AgScSbS4 (space group Imma) by DFT-r2SCAN => interband imaginary permittivity ε″ at 3 eV 4.8, interband imaginary permittivity ε″ at 5 eV 11
Sc4Pd5In (space group P4/mmm) by AM05 => electronic density of states near the Fermi level (within about 0.2 eV) 0.638 states/eV per atom
TiIr2Cu (space group P4/mmm, #123) by DFT-r2SCAN => titanium electric field gradient (Vzz) -2.01 ×10²¹ V/m², electric field gradient asymmetry η at the titanium nucleus 0.00, magnitude of CQ(Ti) 12.0 MHz, Ti NQR frequency ν_NQR (highest line) 2.57 MHz, copper electric field gradient (Vzz) -1.38 ×10²¹ V/m², electric field gradient asymmetry η at the copper nucleus 0.00
Ba2InOsO6 (space group Fm-3m, #225) by DFT-r2SCAN => bulk modulus K 161 GPa
ordered Sr0.5Ca0.5As (space group P-6m2, #187) by optB88-vdW => volume per atom 29.1 Å3/atom
cerussite (PbCO3) (space group Pnma, #62) by r2SCAN+D4 => calculated E_gap 3.76 eV [lab value: band gap 4.4 eV]
Sc3ZrPd2 (space group P4/mmm, #123) by DFT-r2SCAN (remark: metallic, and in good metals electrons carry most of the heat) => B/G 2.54, longitudinal wave velocity 4.86 km s⁻¹, transverse elastic wave velocity vt 2.47 km s⁻¹, mean sound speed 2.77 km s⁻¹, TD 305 K, minimum lattice contribution to the thermal conductivity 0.75 W/mK
AgTeO3 (space group P21/m), electrons by HSE06 with spin–orbit coupling => maximum power factor divided by relaxation time at 300 K 5.8 ×10¹⁰ W/(m K² s), maximum power factor divided by relaxation time at 600 K 15 ×10¹⁰ W/(m K² s), maximum power factor divided by relaxation time at 900 K 25 ×10¹⁰ W/(m K² s)
As2TeSe6 (space group C2/m, #12) by r2SCAN+D4 => barrier height for layer gliding 1.88 meV/Å², sliding barrier ΔE_slide (larger value if there are two inequivalent gaps) 1.88 meV/Å²
FeAlW2O8 (space group P-1, #2) by r2SCAN+U and HSE06 => optical permittivity ε_opt 7.99, lattice contribution to the permittivity ε_latt 14.8, RI 2.83, birefringence Δn 0.715, sub-gap reflectivity R 0.228, electronic polarizability 20.9 Å³ per formula unit
Ta4Co7Ag (space group R-3m, #166), uniaxial strain ∥ [1-100]: -3%, transverse dimensions constant by DFT-r2SCAN => magnetic moment per atom 0.89 μB/atom
cubic Cu3NbSe4(110)/cubic Rb2O(110) by r2SCAN+rVV10 with HSE06 band edges => hole barrier from the film into the substrate -1.28 eV, electron barrier from the substrate into the film -1.87 eV
TlYMgCl6 (space group P-31c, #163) by r2SCAN+rVV10 => mean Bader basin volume V_Bader of Tl 32.7 Å^3, mean Bader basin volume V_Bader of Y 13.9 Å^3, mean Bader basin volume V_Bader of Mg 5.5 Å^3, mean Bader basin volume V_Bader of Cl 34.0 Å^3
BaNd2Mn2O7 (space group I4/mmm, #139), neutral Nd monovacancy (V_Nd), at the Nd-rich extreme by r2SCAN+U => defect formation enthalpy ΔHf 7.02 eV
Sr3Ga3TaSi2O14 (space group P321) by DFT-r2SCAN => silicon electric field gradient (Vzz) -2.65 ×10²¹ V/m², electric field gradient asymmetry η at the silicon nucleus 0.00
Rb3CeSc2Te6 (space group C2/m) by r2SCAN+rVV10 => convex hull distance ΔE_hull 14 meV/atom, cohesive energy of the solid 4.05 eV atom⁻¹, calculated density 4.85 g/cm3
2H-TaS2 by r2SCAN+rVV10 => hydrostatic pressure coefficient of the energy gap -16.9 meV/GPa, calculated V(dE_g/dV) 0.62 eV, calculated dE_g^dir/d ln V 0.23 eV, volume dependence of the magnetic moment, ∂ln m/∂ln V 0.68, bulk modulus −V(∂P/∂V) 36.5 GPa
C4H14N2O7S2Zn (space group P-1, #2) by r2SCAN+rVV10 => calculated min. direct gap 5.16 eV
NaDyS2 (space group R-3m, #166) by DFT-HSE06 (remark: 4f levels left out) => calculated min. direct gap 4.09 eV
Re2N (space group P6_3/mmc, #194) by DFT-r2SCAN => resistivity × MFP, worst axis 13.1 ×10⁻¹⁶ Ω m²
BiCu2RuO6 (space group C2/c, #15) by r2SCAN+U => magnetic polarization J 0.091 T
crystalline Ag3Pt/HfSiO4, with 2 interfacial O atoms per nm² by r2SCAN with HSE06 band edges (remark: a learned potential made the glass; doubtful) => Schottky barrier to the valence band 2.951 eV
RbNaTeBr4Cl2 (space group C2) by HSE12 (remark: without LO-TO splitting) => highest optical phonon frequency at Γ 258 cm^-1
Mg4PdBi (space group C2/c, #15) by DFT-r2SCAN => D(EF) with spin-orbit interaction 0.31 per eV per atom